crystal  symmetry  theory  magnetic moment [μB/atom]
MnCoZn6  Fm-3m  DFT-PBEsol  0.39
iron molybdenum sulfide (FeMo<sub>3</sub>S<sub>4</sub>)  P-1, No. 2  DFT-r2SCAN  0.00
Sc3Co2Si3  Cmcm  DFT-r2SCAN  0.00
YFe3Al2  Cmmm  DFT-r2SCAN  1.19
Eu<sub>3</sub>Ir<sub>4</sub>Zn<sub>7</sub> intermetallic  Immm, No. 71  PBE+U  1.52
cesium gadolinium tungsten oxide (CsGdW<sub>2</sub>O<sub>8</sub>)  P-3m1, No. 164  DFT-r2SCAN  0.58
BaSc8As4Se6  P2/m  DFT-r2SCAN  0.00
MgTaOs<sub>2</sub> intermetallic  Fm-3m, No. 225  DFT-r2SCAN  0.00